crystal; space group; method; remark; result
orthorhombic BaCaO6Zr2; Cmmm, #65; PBE; -; "cell volume V 287.6 Å³; number of formula units Z 2"
cubic RhTi3; Pm-3m, #221; PBEsol; -; cell volume V (4 atoms) 61.73 Å³
ZrGeO3; R-3; r²SCAN+rVV10; -; cell volume V (hexagonal axes, 30 atoms) 467.1 Å³
B20 CoSi; -; SCAN; -; cell volume V (Z = 4) 83.19 Å³
tetragonal CuORb; I4/mmm, #139; r²SCAN; -; "cell volume V (Z = 8) 523.0 Å³; volume per atom 21.79 Å³"
tetragonal AgInO; P4/mmm, #123; MACE-MPA-0 (machine-learned potential); -; cell volume V (Z = 1) 51.84 Å³
SnGeSi4As8; Pm; PBE; -; "cell volume V (14 atoms) 361.3 Å³; volume per atom 25.80 Å³"
monoclinic CaO6V2; C2/m, #12; r²SCAN; -; "cell volume V (Z = 2) 255.1 Å³; volume per atom 14.17 Å³"
NbP; P-6m2; LDA; -; "cell volume V 31.07 Å³; number of formula units Z 1"
NiAgCu2; I4/mmm; EAM (force field); -; "cell volume V 106.5 Å³; number of atoms in the cell 8"
monoclinic ordered In0.5Ga0.5Se; C2/c, #15; PBEsol; doubtful: this method may have relaxed the cell to another structure than the given one; cell volume V (16 atoms) 393.9 Å³
Zr2TaS5Te; Cm; r²SCAN+D3(BJ); -; cell volume V (18 atoms) 418.4 Å³
triclinic B11Rh18; P1, #1; r²SCAN; -; cell volume V (29 atoms) 318.1 Å³
tetragonal NbO4Zr; P4/mmm, #123; r²SCAN; -; "cell volume V (Z = 1) 63.69 Å³; volume per atom 10.61 Å³"
monoclinic ordered TiTa0.5Nb0.5Si4; Pm, #6; r²SCAN; -; cell volume V (12 atoms) 174.4 Å³
delafossite CuGaO2; -; vdW-DF3-opt2; -; cell volume V (hexagonal axes, Z = 3) 133.8 Å³
hexagonal CFeN2; P63/mmc, #194; r²SCAN; -; cell volume V (Z = 2) 81.60 Å³
monoclinic Hf3Se8Zr; C2/m, #12; vdW-DF-cx; -; "cell volume V 590.0 Å³; number of formula units Z 2"
monoclinic Ba2La2O2S3; C2/m, #12; vdW-DF; -; "cell volume V 496.9 Å³; number of atoms in the cell 18"
tetragonal AlCoSe2; I-42d, #122; r²SCAN; -; "cell volume V (Z = 4) 347.4 Å³; volume per atom 21.71 Å³"
CuAl2; P-3m1; SevenNet-0 (machine-learned potential); -; cell volume V (Z = 1) 43.86 Å³
Ta2Ru2CN; Pm; r²SCAN; -; "cell volume V 75.43 Å³; number of formula units Z 1"
trigonal Ni10P3Sn; P-3m1, #164; r²SCAN; -; "cell volume V 477.5 Å³; number of atoms in the cell 42"
PdPt3Hg2Te6; P-3m1; PW91; -; "cell volume V (12 atoms) 308.0 Å³; volume per atom 25.67 Å³"